First-principles data

Within r2SCAN+rVV10, cubic PbTe (110) with a cubic La₂Hf₂O₇ (110) overlayer is found to have a W_sep of 0.44 J/m^2, a minimum atom–atom distance between film and substrate of 2.29 Å and an interface dipole barrier of -1.83 eV.
the (311̄) Li₂TbYTe₄ surface [P2/m, No. 10] was studied in r2SCAN+rVV10 (remark: 4f levels left out), where its valence band maximum below the vacuum level equals 5.07 eV.
Within r2SCAN+rVV10 with HSE06 band edges, Im-3 IrP3(110) on C2/m MgMoO4(110) is found to have a band offset VBM(IrP₃) − VBM(MgMoO₄) of 4.36 eV and a band offset CBM(IrP₃) − CBM(MgMoO₄) of -0.06 eV.
Within r2SCAN with HSE06 band edges, a crystalline Zr₃TiN₄ gate on Al₂O₃, interfacial oxygen 2 nm⁻² (remark: a learned potential made the glass; doubtful) is found to have a p-type Schottky barrier height of 4.34 eV.